Simulation summary

At the r2SCAN level, NaAlW2O8 in P-3m1 shows a unit-cell volume of 167.4 Å³ and a number of atoms in the cell of 12. According to r2SCAN, Li6Ni2N3 in Amm2 has a unit-cell volume of 246.2 Å³, a number of formula units Z of 2 and a volume per atom of 11.19 Å³.